Calculated properties

compound & space group & theory & change in cohesive energy on going from DFT to auxiliary-field QMC [eV/atom] \\
\hline
Al1 Be2 Li1 O4 & #166 & AFQMC on cohesion (against r2SCAN) & -0.05 \\
Li2 Si1 Sr1 Te4 & #121 & AFQMC on cohesion (against r2SCAN) & 0.07 \\